Computed values

formula	symmetry	system	functional	result	lab value
LiBa3Ti5Ta3O21	Cmc21	element: Ti	r2SCAN, harmonic	edge wavenumber ratio ν_high/ν_low for the first gap in the r2SCAN lattice vibration spectrum (1 in the absence of a gap) 1.14; DFT-r2SCAN zero point energy 66.0 meV atom⁻¹; lattice vibrational entropy (r2SCAN, T = 298 K) 676 J/(mol K); average vibrational frequency of Ti (r2SCAN) 313 cm^-1; ⟨F⟩_Ti (r²SCAN) 350 N/m; r2SCAN rms vibrational amplitude of Ti per Cartesian direction at 0 K 0.0398 Å	-
SmBS3	Pna21	-	DFT (r2SCAN)	Cv (T = 50 K) 26.5 J/(mol K); Cv (T = 100 K) 58.0 J/(mol K); Cv (T = 200 K) 88.0 J/(mol K); Cv (T = 298 K) 102.0 J/(mol K); Cv (T = 600 K) 117.0 J/(mol K); Cv (T = 1000 K) 121.5 J/(mol K)	-
Cu4YZn8	I4/mmm, tetragonal	-	r2SCAN, quasi-harmonic to first order, at constant pressure, with the electrons' part, if any	r2SCAN-calculated heat capacity Cp at 300 K 325 J/(mol K)	-
Rb2ScRuO6	Fm-3m	on the lattice of K2ScRuO6	PBEsol+DMFT	Sommerfeld constant 14.46 mJ/(mol K²)	-
O8PbSi2Sn	Cmm2, orthorhombic	-	PET-OMAD-S (machine-learned potential)	lowest q = 0 optical phonon frequency ν_opt (minus sign if imaginary) 100.5 cm^-1; mean linear thermal expansivity at 300 K 6.362 ppm/°C; heat-capacity-weighted average of the mode Grüneisen parameters at 300 K 1.323; heat capacity Cp at 300 K 212.2 J/(mol K); third-law entropy at 298.15 K 187.9 J/(mol K)	-
pilsenite (Bi4Te3)	R-3m, rhombohedral	-	r2SCAN+rVV10	crystal binding energy relative to isolated atoms 2.73 eV atom⁻¹; density of states at the Fermi energy 0.02 per eV per atom; bare Sommerfeld coefficient 0.35 mJ/(mol K²); crystallographic density Dx 8.35 g/cc; spin-orbit-corrected formation energy per atom -0.157 eV atom⁻¹	density = 8.45 g/cm³ (pilsenite)
CoPdTi4	P4/mmm, tetragonal	-	PBEsol+DMFT	Sommerfeld constant 18.018 mJ/(mol K²)	-
C4MoSiTi2	P3m1, trigonal	-	PBEsol+DMFT	Sommerfeld constant 5.928 mJ/(mol K²)	-
Cu2Ge(PO4)2(OH)2·4H2O	P21/c	-	DFT (r2SCAN)	Cv (T = 50 K) 58 J/(mol K); Cv (T = 100 K) 160 J/(mol K); Cv (T = 200 K) 307 J/(mol K); Cv (T = 298 K) 400 J/(mol K); Cv (T = 600 K) 539 J/(mol K); Cv (T = 1000 K) 609 J/(mol K)	-
Sn (tin)	I4/mmm, tetragonal	-	r2SCAN+rVV10, harmonic	edge wavenumber ratio ν_high/ν_low for the first gap in the r2SCAN lattice vibration spectrum (1 in the absence of a gap) 1; DFT-r2SCAN zero point energy 17.7 meV atom⁻¹; lattice vibrational entropy (r2SCAN, T = 298 K) 48.4 J/(mol K)	Sn (I41/amd): standard entropy = 51.5 J/(mol K) (298.15 K)
MoReS8Sn2	P3m1, trigonal	-	PBEsol+DMFT	Sommerfeld constant 6.24 mJ/(mol K²)	-
Au5Ca6P	Immm, orthorhombic	-	DFT (r2SCAN)	E_above_hull 49 meV atom⁻¹; crystal binding energy relative to isolated atoms 3.65 eV atom⁻¹; density of states at the Fermi energy 0.41 per eV per atom; bare Sommerfeld coefficient 11.6 mJ/(mol K²); crystallographic density Dx 7.51 g/cc; spin-orbit-corrected formation energy per atom -0.894 eV atom⁻¹	-
Ag6CoF12	R-3, rhombohedral	-	DFT (r2SCAN)	E_above_hull 1 meV atom⁻¹; crystal binding energy relative to isolated atoms 3.18 eV atom⁻¹; density of states at the Fermi energy 0.24 per eV per atom; bare Sommerfeld coefficient 10.6 mJ/(mol K²); crystallographic density Dx 5.86 g/cc	-
Au3In4RhSr2	P-4m2, tetragonal	-	DFT (r2SCAN)	E_above_hull 68 meV atom⁻¹; crystal binding energy relative to isolated atoms 3.47 eV atom⁻¹; density of states at the Fermi energy 0.49 per eV per atom; bare Sommerfeld coefficient 11.6 mJ/(mol K²); crystallographic density Dx 9.11 g/cc; spin-orbit-corrected formation energy per atom -0.593 eV atom⁻¹	-
FeGaPt14	Amm2, orthorhombic	-	DFT (r2SCAN)	E_above_hull 70 meV atom⁻¹; crystal binding energy relative to isolated atoms 5.58 eV atom⁻¹; density of states at the Fermi energy 0.89 per eV per atom; bare Sommerfeld coefficient 33.4 mJ/(mol K²); crystallographic density Dx 19.52 g/cc; spin-orbit-corrected formation energy per atom -0.128 eV atom⁻¹	-
LiN4Nb2Pu	P2/m, monoclinic	-	DFT (r2SCAN)	E_above_hull 34 meV atom⁻¹; crystal binding energy relative to isolated atoms 5.91 eV atom⁻¹; density of states at the Fermi energy 0.38 per eV per atom; bare Sommerfeld coefficient 7.28 mJ/(mol K²); crystallographic density Dx 8.88 g/cc; spin-orbit-corrected formation energy per atom -1.316 eV atom⁻¹	-